LiTlPdF6 (P42nm) was studied in r²SCAN, where its average palladium spin moment with its induced spin polarisation included equals 2 μB.
SrPbHf2O6 (Imm2) was studied in HSE06, where its calculated minimum vertical gap between the valence and conduction bands equals 4.83 eV, its calculated band gap with SOC equals 4.21 eV and its calculated minimum vertical band gap in the presence of SOC equals 4.34 eV.
RuGe$_{2}$ (#12) (under an applied pressure of 20 GPa) was studied in GGA-PBEsol (remark: without LO-TO splitting), where its highest optical phonon frequency at Γ equals 389 cm⁻¹.
Pr3CoO6 (Cmc21) was studied in r²SCAN+U, where its bulk modulus B equals 126 GPa.
Within r²SCAN, C on N's site next to interstitial Ga in wurtzite GaN (P63mc) is found to have a metastable (2+/+) thermodynamic transition level above the valence band edge of 1.84 eV and a metastable (+/0) thermodynamic transition level above the valence band edge of 1.92 eV.
Within r²SCAN+rVV10 with HSE06 band edges, Ni$_{\mathrm{Sn}}$ in SnS$_{2}$ (stannic sulfide) (#166) (6c site (0, 0, 0.44)) (remark: further charges may be stable) is found to have a zero-phonon line (ZPL) for hole capture at q = -1 of 1.73 eV, a Franck–Condon relaxation energy on hole trapping by the -1 charge state of 0.43 eV, a mean phonon energy of the q → q + 1 hole-capture transition with q = -1 of 25 meV, a lower bound on the HR factor for hole capture at charge -1 of 17.5, a classical barrier for nonradiative hole capture in charge state -1 of 0.98 eV and a PL peak position for radiative hole capture by the -1 charge state of 1.30 eV.
PdAg$_{2}$Au$_{2}$ (#2) was studied in r²SCAN, where its mean Bader basin volume V$_{Bader}$ of Pd equals 16.3 Å^3, its mean Bader basin volume V$_{Bader}$ of Ag equals 15.6 Å^3 and its mean Bader basin volume V$_{Bader}$ of Au equals 18.4 Å^3.
Within HSE03, Sn$_{\mathrm{Ta}}$ (14-fold site) in Ta$_{5}$Al$_{3}$ (#69) (site fraction 1/20) is found to have an average DOS within approximately ±0.4 eV of the Fermi level of 0.375 states/eV per atom.